First-principles data

formula	symmetry	functional	unit cell volume [Å³]	number of atoms in the cell
BaPt4Si4	#87	r²SCAN	333.0	18